{"formula": "struvite (NH4MgPO4·6H2O)", "case": "self-trapped hole (STH)", "xc": "r2SCAN+rVV10", "E_ST [eV]": 1.24, "energy level above the valence band maximum [eV]": 3.62, "lattice deformation energy [eV]": 2.38}